{"compound": "Hf2Ni", "space_group": "I4/mcm", "method": "r2SCAN", "magnetic moment [μB/formula unit]": 0.00}
{"compound": "Cd₂AlCr₃S₈", "space_group": "#166", "method": "PBE", "remark": "another spin order may be lower", "net moment per formula unit [μB]": 9.00}
{"compound": "Pd₆CdPb", "space_group": "#225", "method": "PBEsol", "total spin moment [μB/formula unit]": 0.00}
{"compound": "Ba₂SrFeSn₂O₉", "space_group": "#156", "method": "HISS", "remark": "another spin order may be lower", "net moment [μB/formula unit]": 4.00}
{"compound": "Sr2ScTaO6", "space_group": "C2/m", "method": "HSE06", "net moment [μB/formula unit]": 0.00}
{"compound": "ferrous bromide", "space_group": "#12", "method": "HSE06", "remark": "not the ground state", "net magnetic moment per formula unit [μB]": 0.00}
{"compound": "HfCoZn₁₁", "space_group": "#12", "method": "r2SCAN", "total magnetic moment [μB/formula unit]": 1.23}
{"compound": "TiFe₃Co₄", "space_group": "#123", "method": "r2SCAN", "magnetic moment per formula unit [μB]": 15.11}